First-principles data

* cadmium iodide (CdI2) [Pmma]: DFT (r2SCAN) electron effective mass for density of states calculations 0.50 m₀, electron effective mass in the lightest direction 0.43 m₀, heaviest principal electron mass 0.62 m₀, energy separation to the next conduction band at the CBM 0.27 eV, hole density-of-states effective mass 2.04 m₀, effective hole mass m_h* along the direction of smallest mass 0.64 m₀